Simulation summary

r2SCAN meta-GGA predicts that Cs3PrAc2O6 [C2/m] has a unit-cell volume of 531.8 Å³ and a number of formula units Z of 2. r2SCAN meta-GGA gives Sr4Bi2O [P21/c] a unit-cell volume (Z = 4) of 946.1 Å³. r2SCAN meta-GGA gives YPd2 [Fd-3m, cubic] a unit-cell volume (Z = 8) of 447.8 Å³. r2SCAN meta-GGA gives Nb20Co3Pt6Si [Pm] a unit-cell volume (Z = 1) of 494.1 Å³. r2SCAN meta-GGA predicts that NaTiHg [Pbcm, orthorhombic] has a unit-cell volume of 1616 Å³, a number of atoms in the cell of 72 and a volume per atom of 22.45 Å³. r2SCAN meta-GGA predicts that LaIr2AsSi [I4mm, tetragonal] has a unit-cell volume (10 atoms) of 180.2 Å³. r2SCAN meta-GGA predicts that Ni9Sn2Sb [I4/mmm] has a unit-cell volume (24 atoms) of 302.2 Å³. r2SCAN meta-GGA predicts that ZnHfO3 [Amm2] has a unit-cell volume (10 atoms) of 168.9 Å³. r2SCAN meta-GGA predicts that Mg8Au [I4/mmm, tetragonal] has a unit-cell volume of 375.8 Å³ and a number of formula units Z of 2. r²SCAN+rVV10 predicts that rock-salt ScS [Fm-3m] has a unit-cell volume (8 atoms) of 140.8 Å³. HSEsol gives Cu8Mg4Ge4Te15Cl [Cm, monoclinic] a unit-cell volume of 1771 Å³ and a number of formula units Z of 2. r2SCAN meta-GGA gives Ca4Bi2O9 [P63/m, hexagonal] a unit-cell volume of 479.1 Å³ and a number of formula units Z of 2. r2SCAN meta-GGA predicts that Na2SnTeO6 [P-31c, trigonal] has a unit-cell volume of 264.2 Å³ and a number of formula units Z of 2. PBE+D3(BJ) gives GaSb3Se2Te4 [Pm, monoclinic] a unit-cell volume (Z = 1) of 283.2 Å³. DFT-LDA gives CuPt-ordered InAlP2 [R3m, rhombohedral] a unit-cell volume (hexagonal axes) of 271.0 Å³ and a number of atoms in the cell of 12. rev-vdW-DF2 predicts that aluminum monotelluride [R3m, rhombohedral] has a unit-cell volume (hexagonal axes) of 375.6 Å³ and a number of formula units Z of 6. r2SCAN meta-GGA gives Ca3Cd2 [P-3m1, trigonal] a unit-cell volume of 163.0 Å³ and a number of formula units Z of 1. PET-MAD-S 1.6 (machine-learned potential) predicts that InGa3P2As2 [R3m] has a unit-cell volume (hexagonal axes, 24 atoms) of 548.5 Å³. DFT (PBE) predicts that hcp vanadium [P63/mmc, hexagonal] has a unit-cell volume of 27.69 Å³, a number of atoms in the cell of 2 and a volume per atom of 13.85 Å³. DFT (PBEsol) gives aluminum monosulfide [Pnnm, orthorhombic] a unit-cell volume (Z = 4) of 180.7 Å³. OFR2 predicts that ZrGe2 [Fddd] has a unit-cell volume (Z = 8) of 427.5 Å³. rev-vdW-DF2 predicts that NbSSe [P-3m1, trigonal] has a unit-cell volume of 121.7 Å³ and a number of formula units Z of 2. r²SCAN+U predicts that TlFeMo2O8 [Pnma, orthorhombic] has a unit-cell volume of 756.0 Å³ and a number of atoms in the cell of 48. GFN1-xTB (tight binding) predicts that Ge3Sn [P3m1, trigonal] has a unit-cell volume (8 atoms) of 209.8 Å³. r²SCAN+rVV10 gives 2H-tungsten ditelluride [P63/mmc, hexagonal] a unit-cell volume (6 atoms) of 154.1 Å³. r²SCAN+U+rVV10 gives CsKFeBr4 [P-1, triclinic] a unit-cell volume (14 atoms) of 481.7 Å³. PET-OMat-S (machine-learned potential) gives MgBeHg2Te4 [I-42m] a unit-cell volume (16 atoms) of 514.0 Å³ and a volume per atom of 32.12 Å³. r2SCAN meta-GGA predicts that TmB18C3 [Imma] has a unit-cell volume of 1322 Å³ and a number of formula units Z of 8. DFT-LDA gives MgScIrGe [F-43m, cubic] a unit-cell volume (Z = 4) of 244.5 Å³ and a volume per atom of 15.28 Å³. r2SCAN meta-GGA gives Sc3IrGa3Si2 [P-62m] a unit-cell volume (9 atoms) of 152.0 Å³ and a volume per atom of 16.89 Å³. DFT (PBEsol) gives BaCP2 [R-3m, rhombohedral] a unit-cell volume (hexagonal axes) of 402.2 Å³ and a number of atoms in the cell of 12. r2SCAN meta-GGA predicts that Pb3Zn17S17 [P3m1, trigonal] has a unit-cell volume of 772.6 Å³ and a number of formula units Z of 1.